Compound; Symmetry; System; Functional; Result
SrTi2N3; Immm, #71; -; r2SCAN meta-GGA; magnetization M 0.00 μB/atom
CoPO3F; P63mc; double counting: following, kelvin: 600; PBEsol+DMFT at 600 K; magnetic-ion PDOS normalized to the total DOS at the poorer DMFT gap edge (0 when the gap is absent or determined by a wide band) 93 %
Li2TaB4H2; P6/mmm; -; r2SCAN meta-GGA; "calculated density 5.38 g/cm³; cohesive energy (E_coh) 4.80 eV per atom; total density of states (TDOS) at EF 0.06 per eV per atom"
LuAl2; Fd-3m; on the lattice of LaAl2; r2SCAN meta-GGA; density of states within about 0.2 eV of the Fermi energy 0.555 states/eV per atom